NaTl2CuF8 (P-1) / r2SCAN+U / Fermi-level density of states g(EF) in the presence of SOC: 0.11 per eV per atom
NaAt (Fm-3m) / r2SCAN+rVV10 / energy separation between the two highest valence bands: 0.00 eV
La2SbO (P4/nmm) / r2SCAN+rVV10 / ħω_p: 3.25 eV / rms band velocity at the Fermi level: 4.35 ×10⁵ m/s / product of electrical resistivity ρ and carrier mean free path λ: 22.1 ×10⁻¹⁶ Ω m² / ωp,min: 1.34 eV / maximum plasma energy ħω_p: 3.86 eV / product of resistivity and electron mean free path along the most favourable axis: 15.8 ×10⁻¹⁶ Ω m²
Ni12AlSn3 (P4/mmm) / DFT-r2SCAN / ħω_p: 1.93 eV / rms band velocity at the Fermi level: 1.86 ×10⁵ m/s / product of electrical resistivity ρ and carrier mean free path λ: 29.3 ×10⁻¹⁶ Ω m² / ωp,min: 1.52 eV / maximum plasma energy ħω_p: 2.11 eV / product of resistivity and electron mean free path along the most favourable axis: 24.2 ×10⁻¹⁶ Ω m²
ZrCo4Sn (F-43m) / DFT-PBEsol / cell volume per atom: 13.1 Å3/atom
Ca2SnN2 (Cmce) / DFT-r2SCAN / imaginary part of the interband dielectric function at 0.5 eV: 6.8 / imaginary part of the interband dielectric function at 0.75 eV: 2.0 / imaginary part of the interband dielectric function at 1 eV: 0.81 / imaginary part of the interband dielectric function at 1.25 eV: 0.72 / imaginary part of the interband dielectric function at 1.5 eV: 1.3 / imaginary part of the interband dielectric function at 2 eV: 1.5
Zr2CrMnCo2 (Cmcm), biaxially strained by +1.5% in the (100) plane / DFT-HSE06 (remark: doubtful: it relaxed to a cell whose proportions differ from the given one's by over 8%) / cell volume per atom: 17.4 Å3/atom
CuBr2 (Pa-3) / PBEsol+DMFT / max. long-lived d moment (PM state): 0.017 μ_B / instantaneous d-shell moment (maximum over sites): 0.254 μ_B / quasiparticle mass enhancement factor m*/mb: 1.001